Computed values

| Compound | System | Method | Electronic heat capacity coefficient γ [mJ/(mol K²)] |
|---|---|---|---|
| Heusler TaCo$_{2}$Al | +1% biaxial strain in the (001) plane | PBEsol+DMFT | 21.144 |